Computed values

Formula & Space group & Functional & Result \\
\hline
BaIn$_{3}$Mg & I-4m2, No. 119 & PBEsol & unit-cell volume 285.4 Å³; number of formula units Z 2 \\
InO (indium monoxide) & I4/mmm, No. 139 & r2SCAN & unit-cell volume (Z = 4) 146.4 Å³ \\
ScCrTeO6 & P-31c & HSE06 & unit-cell volume (18 atoms) 200.3 Å³ \\
Li2GaScO4 & C2/m & PET-OMat-S (machine-learned potential) & unit-cell volume 157.2 Å³; number of atoms in the cell 16 \\
Ba$_{2}$O$_{6}$SrW & Pn-3, No. 201 & r2SCAN & unit-cell volume (40 atoms) 636.0 Å³ \\
Co$_{2}$Pt & Cm, No. 8 & LDA & unit-cell volume 142.8 Å³; number of formula units Z 4 \\
Nb2Cr & I4/mcm & r2SCAN & unit-cell volume 197.2 Å³; number of formula units Z 4 \\
Ge$_{6}$Ta$_{2}$Zr & C222, No. 21 & r²SCAN+rVV10 & unit-cell volume 298.5 Å³; number of atoms in the cell 18 \\
N$_{3}$Ti$_{2}$Y & Immm, No. 71 & r2SCAN & unit-cell volume 133.1 Å³; number of atoms in the cell 12; volume per atom 11.09 Å³ \\
Ca$_{6}$F$_{40}$GeTi$_{6}$ & P-1, No. 2 & r²SCAN+U & unit-cell volume (Z = 1) 862.8 Å³; volume per atom 16.28 Å³ \\
GdPt$_{2}$Sn & P6$_{3}$/mmc, No. 194 & r2SCAN & unit-cell volume 163.8 Å³; number of formula units Z 2 \\
rock-salt sodium fluoride & Fm-3m, No. 225 & PBE+D3 & unit-cell volume (8 atoms) 101.3 Å³ \\
CaCdSe$_{2}$ & P3m1, No. 156 & r²SCAN+rVV10 & unit-cell volume 110.2 Å³; number of formula units Z 1; volume per atom 27.55 Å³ \\
Hg$_{5}$MgTe$_{7}$Zn & R3m, No. 160 & MACE-MPA-0 (machine-learned potential) & unit-cell volume (hexagonal axes, 42 atoms) 1497 Å³ \\
B$_{4}$C$_{4}$CaSr & I422, No. 97 & PET-MAD-S 1.6 (machine-learned potential) & unit-cell volume 225.2 Å³; number of atoms in the cell 20 \\
C11b PdZr$_{2}$ & - & r2SCAN & unit-cell volume 120.1 Å³; number of atoms in the cell 6 \\
AlInIr$_{2}$Mg$_{2}$Ti$_{2}$ & P-4m2, No. 115 & r2SCAN & unit-cell volume (8 atoms) 126.3 Å³ \\
GeIn$_{4}$Sb$_{2}$Te & I-42m, No. 121 & r²SCAN+rVV10 & unit-cell volume (Z = 2) 535.5 Å³ \\
AgAu$_{2}$Ni & F-43m, No. 216 & EAM (force field) & unit-cell volume 251.1 Å³; number of atoms in the cell 16 \\
PuBr$_{3}$ (plutonium tribromide) & C2/m, No. 12 & r²SCAN+rVV10 & unit-cell volume (16 atoms) 472.8 Å³ \\
C$_{2}$ILu$_{3}$ & P-3m1, No. 164 & PET-OMAD-S (machine-learned potential) & unit-cell volume (6 atoms) 110.0 Å³; volume per atom 18.33 Å³ \\
Ag$_{2}$Ru$_{2}$Ti$_{3}$ & I4/mmm, No. 139 & r2SCAN & unit-cell volume 220.4 Å³; number of atoms in the cell 14 \\
CuAl7 & Cmmm & MACE-MPA-0 (machine-learned potential) & unit-cell volume 252.7 Å³; number of atoms in the cell 16 \\
TaNb2C3 & P-3m1 & PET-MAD-S 1.6 (machine-learned potential) & unit-cell volume 67.61 Å³; number of atoms in the cell 6 \\